Co2Pt2Cu (Imm2, No. 44), (010) surface plane, d_slab = 5.4 Å / HISS / D(E) averaged from about 0.2 eV below to about 0.2 eV above E_F 0.288 states/eV per atom / spin polarization near the Fermi level -3.52 % / largest local magnetic moment (spin contribution) 2.396 μB
RhPt2Zn (Cmmm) / r²SCAN+SOC / D(E) averaged from about 0.2 eV below to about 0.2 eV above E_F 0.740 states/eV per atom / average electron speed at the Fermi level 5.002 10⁵ m/s